{"compound": "AlNaSiO₄", "space_group": "I4̄", "system": "I4̄ configuration, 33% heteroatomic pairs", "method": "DFT-PBEsol", "enthalpy of formation [eV atom⁻¹]": -2.7, "measured": "AlNaSiO4 (nepheline, P63): formation enthalpy -2092.1 kJ/mol (298.15 K)"}
{"compound": "Ga₃RuSc", "space_group": "Pm3̄m", "method": "DFT (r2SCAN)", "enthalpy of formation [eV atom⁻¹]": -0.6}
{"compound": "Th₂Rb₂Te₅", "space_group": "Cmce", "method": "r2SCAN+rVV10", "enthalpy of formation [eV atom⁻¹]": -1.5}
{"compound": "Zn₃Fe", "space_group": "P6₃/mmc", "method": "DFT (r2SCAN)", "enthalpy of formation [eV atom⁻¹]": 0.0}